1. CoPt$_{2}$Al$_{4}$ (R$\bar{3}$m, rhombohedral), (0001) biaxial strain, ε$_{∥}$ = +2.4%, ε$_{⊥}$ = 0: MACE-MPA-0 (machine-learned potential) (remark: without LO-TO splitting) highest optical phonon frequency at Γ 304 cm-1
2. stibnite-type BiSbSe$_{3}$, interstitial bismuth, defect formation energy minimized over growth conditions: r²SCAN+rVV10 with HSE06 band edges (remark: further charges may be stable) defect formation energy at the valence band maximum (q = +1) 0.98 eV
3. Ac2NiCoO6 (R-3): r²SCAN+U distance to the convex hull 0.0 meV/atom, crystal density 9.26 g/cm³, energy of formation including the spin-orbit interaction -2.520 eV/atom
4. Y$_{6}$AsO$_{12}$ (R$\bar{3}$, rhombohedral): r²SCAN formation energy from the elements -3.31 eV/atom
5. LuBi2O4Br (P4/mmm), at 300 K: r²SCAN median group velocity of heat-carrying phonons along the direction of lowest thermal conductivity 1.2 km/s, median lifetime of heat-carrying phonons along the direction of lowest thermal conductivity 32 ps
6. Ca$_{5}$NbO$_{6}$ (C2/m, monoclinic): GGA-PBEsol cell volume per atom 12.7 Å³ per atom
7. Cd$_{5}$SeS$_{4}$ (R3m, rhombohedral), sulfur on the cadmium site, Wyckoff site 3a, x = 0, y = 0, z = 0.8: r²SCAN+rVV10 with HSE06 band edges (remark: further charges may be stable) unpaired electron number in the q = +1 state 1, unpaired electron number in the q = 0 state 0.00, unpaired electron number in the q = -1 state 1, unpaired electron number in the q = -2 state 0.00
8. C$_{8}$H$_{16}$CuN$_{2}$O$_{5}$ (Pmmn, orthorhombic): r²SCAN+rVV10 cell volume per atom 7.7 Å³ per atom
9. V$_{4}$WMo (F$\bar{4}$3m, cubic): r²SCAN interband part of Im ε(ω) at a photon energy of 3 eV 20, interband part of Im ε(ω) at a photon energy of 5 eV 15
10. La$_{2}$PtAu$_{3}$ (Pmm2, orthorhombic): r²SCAN calculated band gap E$_{g}$ 0.00 eV
11. La$_{2}$Pd$_{3}$Zn$_{5}$ (Ibam, orthorhombic): r²SCAN formation energy from the elements -0.60 eV/atom
12. SrPd4O8 (R-3m): PBEsol+U high-frequency dielectric constant 6.47, phonon contribution to the static permittivity 3.83, index of refraction (n) 2.54, refractive index anisotropy (Δn) 1.080, sub-gap reflectivity R 0.190, electronic polarizability α$_{e}$ 30.2 Å³ per formula unit
13. Cd$_{2}$CoF$_{6}$ (P4$_{2}$/mnm, tetragonal): r²SCAN+U shifted to the HSE06 gap ordinary refractive index at 589 nm 1.55, refractive index at 589 nm for light polarized along c 1.58
14. La$_{2}$Ni$_{15}$In$_{2}$ (R$\bar{3}$m, rhombohedral): r²SCAN net magnetization 0.27 T, spin polarization P at the Fermi energy -44 %
15. K$_{2}$AgIn$_{3}$Se$_{6}$ (C2/c, monoclinic): optB88-vdW formation energy from the elements -0.77 eV/atom
16. BeCu$_{2}$PbSe$_{4}$ (Ama2, orthorhombic), [010]–[001] shear strain: +3%: r²SCAN electronic DOS in a window of about ±0.4 eV centered on the Fermi energy 0.406 states/eV per atom, total energy per atom referenced to zero strain 1.721 meV/atom, shearing stress (τ) 0.771 GPa
17. AgZn$_{2}$InS$_{4}$ (I$\bar{4}$2m, tetragonal): r²SCAN electron band mass 0.18 m_0
18. RaNp$_{2}$F$_{11}$ (Ibam, orthorhombic): r²SCAN+U number of 6d electrons per neptunium atom in filled states 1.2, E$_{F}$-referenced center of mass of the occupied Np 6d partial DOS -4.74 eV, number of 5f electrons per neptunium atom in filled states 3.4, E$_{F}$-referenced center of mass of the occupied Np 5f partial DOS -1.97 eV, number of 2p electrons per fluorine atom in filled states 5.5, E$_{F}$-referenced center of mass of the occupied F 2p partial DOS -3.80 eV
19. NaCl-type barium oxide: MS2 formation energy from the elements -2.60 eV/atom [experiment: formation enthalpy = -553.5 kJ/mol, or -2.868 eV/atom (NaCl type, 298 K)]
20. barium zinc pyrophosphate (BaZnP$_{2}$O$_{7}$) (P$\bar{1}$, triclinic), (0 1 0)-oriented surface, terminated by ZnO$_{2}$ over O, from the bulk band edges: HSE conduction band minimum below the vacuum level 1.59 eV
21. Sc3Pd2PtGa3 (P-62m): r²SCAN (ρλ)_max (worst transport axis) 18.5 ×10⁻¹⁶ Ω m²
22. BiGeF$_{7}$ (P2$_{1}$, monoclinic): r²SCAN specific heat at constant volume at 298 K 0.450 J/(g K)
23. BaCaCdPAs (Cmc2$_{1}$, orthorhombic), (1 0 0)-oriented surface, film 8.7 angstroms in thickness: GGA-PBEsol surface ionisation energy 3.77 eV
24. Pb$_{3}$Sn$_{2}$S$_{3}$Se$_{2}$ (R3m, rhombohedral): PET-MAD-S 1.6 (machine-learned potential) G$_{H}$ 25.16 GPa, E$_{Hill}$ 65.04 GPa, second-order elastic constant C$_{11}$ 84.55 GPa, second-order elastic constant C$_{12}$ 31.41 GPa, second-order elastic constant C$_{13}$ 41.74 GPa, second-order elastic constant C$_{33}$ 72.00 GPa